DFT results

Crystal & Symmetry & Case & Method & Cubic forces at classical thermal displacements percent of harmonic & Four phonon percent of heat carrying phonons scattering & Tunnelling percent of conductivity \\
\hline
Ca$_5$Se$_4$Te & I4/m & at 600 K & r2SCAN+rVV10 & 26 & 15 & 7 \\
AgBi$_2$O$_4$ & P4/ncc & at 600 K & DFT-r2SCAN & 26 & 14 & 19 \\
MgSO4 & Pnma & at 600 K & DFT-r2SCAN & 17 & 18 & 16 \\
Al$_2$CaN$_4$Si & Pmn2$_1$ & at 300 K & DFT-r2SCAN & 13 & 2 & 1 \\